Computed values

1. bulk Pd7Ga3: DFT-r2SCAN relative formation volume ΔV_f/V_elements -9.57 %, formation enthalpy -580 kJ/mol, energy relative to competing phases 1.4 kJ/mol, Young modulus 148 GPa, bulk modulus 166 GPa, isotropic shear modulus G 55 GPa